{"compound": "Cd2Si3Se8", "space_group": "P-4", "method": "r²SCAN", "unit cell volume [Å³]": 352.3, "number of atoms in the cell": 13, "volume per atom [Å³]": 27.10}
{"compound": "CsBi4Te6", "space_group": "C2/m", "method": "HSEsol", "unit cell volume [Å³]": 3181, "number of formula units Z": 8}
{"compound": "ZrC", "space_group": "P6/mmm", "method": "OFR2", "unit cell volume [Å³]": 81.12, "number of atoms in the cell": 6, "volume per atom [Å³]": 13.52}
{"compound": "LiMnS2", "space_group": "C2/m", "method": "MACE-MPA-0 (machine-learned potential)", "remark": "not the ground state; doubtful", "unit cell volume (8 atoms) [Å³]": 125.7}